Calculated properties

When Ba6Au5Sn (space group Immm) is calculated with r2SCAN, the spectral width of the hyperbolic regime is 0.00 eV and the mean imaginary dielectric constant ε₂ due to interband transitions at wavelengths of 800 to 2500 nm is 27.
When Y2SnC (space group R-3m) is calculated with r2SCAN, the spectral width of the hyperbolic regime is 0.47 eV and the mean imaginary dielectric constant ε₂ due to interband transitions at wavelengths of 800 to 2500 nm is 11.
We ran r2SCAN on Mg4Pd2Ga3 (space group C2/m) and found that its spectral width of the hyperbolic regime is 0.00 eV and its mean imaginary dielectric constant ε₂ due to interband transitions at wavelengths of 800 to 2500 nm is 47.
We ran r2SCAN on Ba2AgZn (space group Amm2) and found that its spectral width of the hyperbolic regime is 0.00 eV and its mean imaginary dielectric constant ε₂ due to interband transitions at wavelengths of 800 to 2500 nm is 33.
We ran r2SCAN on MgSc2NbN4 (space group P2/m) and found that its spectral width of the hyperbolic regime is 0.46 eV and its mean imaginary dielectric constant ε₂ due to interband transitions at wavelengths of 800 to 2500 nm is 0.80.
We ran r2SCAN on La2Pd4AuSi3 (space group P-4m2) and found that its spectral width of the hyperbolic regime is 0.00 eV and its mean imaginary dielectric constant ε₂ due to interband transitions at wavelengths of 800 to 2500 nm is 35.
When SrNiCuSi (space group P-6m2) is calculated with r2SCAN, the spectral width of the hyperbolic regime is 0.47 eV and the mean imaginary dielectric constant ε₂ due to interband transitions at wavelengths of 800 to 2500 nm is 18.
We ran r2SCAN on V4SnC2As (space group P-6m2) and found that its spectral width of the hyperbolic regime is 0.00 eV and its mean imaginary dielectric constant ε₂ due to interband transitions at wavelengths of 800 to 2500 nm is 43.
We ran r2SCAN+rVV10 on Ca3Bi2O (space group Cmcm) and found that its spectral width of the hyperbolic regime is 2.22 eV and its mean imaginary dielectric constant ε₂ due to interband transitions at wavelengths of 800 to 2500 nm is 0.57.
We ran r2SCAN+rVV10 on TlInBi (space group P-6m2) and found that its spectral width of the hyperbolic regime is 0.00 eV and its mean imaginary dielectric constant ε₂ due to interband transitions at wavelengths of 800 to 2500 nm is 61.
When BaPd2Bi2 (space group P2_1/m) is calculated with r2SCAN+rVV10, the spectral width of the hyperbolic regime is 0.00 eV and the mean imaginary dielectric constant ε₂ due to interband transitions at wavelengths of 800 to 2500 nm is 31.
When Pd2RhTe4 (space group C2/m) is calculated with r2SCAN, the spectral width of the hyperbolic regime is 0.00 eV and the mean imaginary dielectric constant ε₂ due to interband transitions at wavelengths of 800 to 2500 nm is 50.